r2SCAN+rVV10 gives S replacing O (4-fold site) in cubic manganese pyroantimonate (space group Fd$\bar{3}$m) (1 out of 28) (remark: not the ground state; doubtful: it includes the strain energy of another functional's geometry) a ΔE$_{sub}$ of 1.04 eV.
PBEsol gives Si replacing P (8-fold site) in monoclinic Sr$_3$Cd$_2$P$_4$ (space group C2/m) (1 out of 16) a ΔE$_{sub}$ of 1.21 eV.
HSE06 predicts that Pb replacing Sn (4-fold site) in orthorhombic La$_2$Rh$_4$GaSn$_3$ (space group C222) (1 out of 9) (remark: doubtful: it includes the strain energy of another functional's geometry) has a ΔE$_{sub}$ of 0.89 eV.
r2SCAN-L predicts that Sn replacing Ta in tetragonal TaW$_2$Mo$_3$ (space group P4/mmm) (1 out of 4) (remark: doubtful: it includes the strain energy of another functional's geometry) has a ΔE$_{sub}$ of 1.31 eV.
PBEsol gives F replacing O (3-fold site) in rhombohedral MgRh$_2$BiO$_6$ (space group R3) (1 out of 24) a ΔE$_{sub}$ of -0.53 eV.
r2SCAN predicts that Co replacing vanadium in tetragonal ZrVN$_2$ (space group I4$_1$/amd) (1 out of 8) (remark: not the ground state) has a ΔE$_{sub}$ of 1.96 eV.
r2SCAN+rVV10 predicts that Ag replacing Cu in trigonal Zr$_3$NiCu$_2$Al$_3$ (space group P31m) (1 out of 6) has a ΔE$_{sub}$ of 0.75 eV.
r2SCAN+SOC predicts that Al substituting for Ge (10-fold site) in LaGe5 (space group Immm) (1 in 20) (remark: doubtful: it includes the strain energy of another functional's geometry) has a ΔE$_{sub}$ of -0.14 eV.
HSE06 gives Ta replacing Ti in monoclinic iron(III) titanate (space group C2/c) (1 out of 4) (remark: doubtful: it includes the strain energy of another functional's geometry) a ΔE$_{sub}$ of 0.94 eV.
PET-OMat-S (machine-learned potential) predicts that Al replacing Zn in orthorhombic MgCdZn$_2$Te$_4$ (space group Amm2) (1 out of 8) has a ΔE$_{sub}$ of 0.55 eV.
r2SCAN predicts that Sc replacing Ca in scheelite-type calcium molybdenum oxide (1 out of 8) has a ΔE$_{sub}$ of 0.58 eV.
PET-OMat-S (machine-learned potential) predicts that Pb substituting for Tl in Tl2ZrBr6 (space group C2/m) (1 in 8) has a ΔE$_{sub}$ of 0.71 eV.